First-principles data

Task: estimate the PET-MAD-S 1.6 (machine-learned potential) result for NaCl-type YS.
Answer: unit cell volume 169.4 Å³ and number of atoms in the cell 8

Task: estimate the PET-OMat-S (machine-learned potential) result for MgCd5Se4Te2 (P3m1).
Answer: unit cell volume (Z = 1) 378.3 Å³

Q: What does optB88-vdW give for cubic LiLu₄InS₈ (F-43m, No. 216)?
A: The unit cell volume is 1346 Å³ and the number of atoms in the cell is 56.

Task: estimate the DFT-PBE result for L11 CoPt.
Answer: unit cell volume (hexagonal axes, 6 atoms) 81.86 Å³

Task: estimate the r2SCAN+rVV10 result for tetragonal Cs₃ICl₂ (P4/mmm, No. 123).
Answer: unit cell volume (6 atoms) 228.6 Å³

Task: estimate the r2SCANh result for triclinic YAl₇Te₁₆O₄₄ (P1, No. 1).
Answer: unit cell volume 1003 Å³, number of atoms in the cell 68 and volume per atom 14.75 Å³

Q: What does DFT-r2SCAN give for Al3B3P4As2 (P3m1)?
A: The unit cell volume (Z = 1) is 200.4 Å³.

Task: estimate the DFT-PBEsol result for rhombohedral CsNa₂ScCl₆ (R3, No. 146).
Answer: unit cell volume (hexagonal axes, 30 atoms) 833.2 Å³